Simulation summary

* Co2AlSi (space group P21): DFT-HSE06 (remark: another spin order may be lower) net magnetic moment 1.11 μB per formula unit
* Y9In3O2 (space group No. 164): DFT-r2SCAN (remark: the magnetic order is undecided) net magnetic moment 3.27 μB per formula unit
* Sc3TiO6 (space group P-62m): DFT-r2SCAN (remark: another spin order may be lower) net magnetic moment 0.82 μB per formula unit
* Pa3Pt2CuP3 (space group No. 187): DFT-r2SCAN net magnetic moment 1.0 μB per formula unit